PdCu3 (100) (Pm-3m) on a GaS (0001) (P63/mmc) substrate was studied in r2SCAN+rVV10 (remark: this method failed a lab check: work of separation), where its work of separation equals 0.87 J/m2.
Within r2SCAN+rVV10, Ti4CN3 in R-3m, no. 166 is found to have a calculated VBM–CBM gap of 0.00 eV.
Within r2SCAN + SOC, p-type transport in Ag2SiS3 in Cc, no. 9 is found to have a (PF/τ)_max (300 K) of 20 ×10¹⁰ W/(m K² s), a (PF/τ)_max (600 K) of 26 ×10¹⁰ W/(m K² s) and a (PF/τ)_max (900 K) of 28 ×10¹⁰ W/(m K² s).
P-type transport in potassium cyanide in Pmmn, no. 59 was studied in HSE06 + SOC, where its 300 K Seebeck coefficient when doped to 1e+18 carriers per cubic centimeter equals 661 μV K⁻¹, its 300 K Seebeck coefficient when doped to 1e+19 carriers per cubic centimeter equals 463 μV K⁻¹, its 300 K Seebeck coefficient when doped to 1e+20 carriers per cubic centimeter equals 269 μV K⁻¹ and its 300 K Seebeck coefficient when doped to 1e+21 carriers per cubic centimeter equals 108 μV K⁻¹.
Within r2SCAN+rVV10, BeO (11-20) (P63mc) on a CaAgAs (10-10) (P-62m) substrate is found to have a work of separation of 0.563 J/m2, a minimum atom–atom distance between film and substrate of 2.38 angstrom and an interface dipole potential step ΔV of -0.211 eV.
MgPd2Zn in P4/mmm, no. 123 was studied in r²SCAN, where its atomic volume equals 14.7 Å³/atom.
Mg2Pd5Sn in Pbam, no. 55 was studied in r²SCAN, where its width of the energy window where the principal components of Re ε differ in sign equals 0.00 eV, its C* equals 5, its L* equals 84, its a* value equals 1, its CIELAB b* equals 5 and its minimum ħω_p over polarizations equals 3.68 eV.
The (0001) face of MgRhTeO6 in P-31c, no. 163 (terminated by half a layer of Mg, with 3 O beneath) was studied in r²SCAN, where its μ_loc (topmost Rh atoms) equals 0.47 Bohr magnetons.